When the O vacancy (V_O) in MgSn2O3 (Pnma) (4c site (0.09, 0.25, 0.05)) is calculated with r2SCAN with HSE06 band edges (remark: further charges may be stable), the emission width at 300 K (electron capture at charge +1) is 0.40 eV. We ran r2SCAN+rVV10 with HSE06 band edges on a Mg atom occupying an Y lattice site (Mg_Y) in Y2Se3 (Fddd) (at (x, y, z) = (0.12, 0.12, 0.04), Wyckoff 16g) (remark: further charges may be stable) and found that its emission width at 300 K (electron capture at charge 0) is 0.47 eV. When the Sc vacancy (V_Sc) in thortveitite-type Sc2Si2O7 is calculated with r2SCAN with HSE06 band edges, the emission width at 300 K (electron capture at charge -2) is 0.82 eV. When a Sr atom occupying a Si lattice site (Sr_Si) in 4H-SiC (position 2a, x/a = 0, y/b = 0, z/c = 0) is calculated with r2SCAN with HSE06 band edges (remark: further charges may be stable), the emission width at 300 K (electron capture at charge 0) is 0.39 eV.